Crystal  Space group  Case  Theory  Remark  Result
Ti6Si2B  P-62m, #189  isolated Cu impurity  DFT-r2SCAN  it replaces Si  enthalpy of dissolution per solute atom at saturation 0.81 eV; ΔV 0.8 Å³ per solute atom
rock-salt SnTe  Fm-3m  dilute Ba solute  r2SCAN+rVV10  it replaces Sn  enthalpy of dissolution per solute atom at saturation 0.69 eV; ΔV 25.3 Å³ per solute atom
CuPdZrSi2  I-4m2, #119  isolated Ta impurity  DFT-r2SCAN  it replaces Zr  enthalpy of dissolution per solute atom at saturation 1.10 eV; ΔV -4.8 Å³ per solute atom
AlB2-type tantalum diboride  P6/mmm, #191  isolated Pd impurity  DFT-r2SCAN  it replaces Ta  enthalpy of dissolution per solute atom at saturation 1.52 eV; ΔV 1.4 Å³ per solute atom; E_bind of the solute with its most strongly bound neighboring vacancy 0.53 eV
YNi12B6  R-3m  dilute O solute on B's site  DFT-r2SCAN  -  enthalpy of dissolution per solute atom at saturation 3.82 eV; ΔV 1.4 Å³ per solute atom
Al8Mn4Ho  I4/mmm, #139  isolated Si impurity  DFT-r2SCAN  it replaces Al  enthalpy of dissolution per solute atom at saturation 0.21 eV; ΔV -4.6 Å³ per solute atom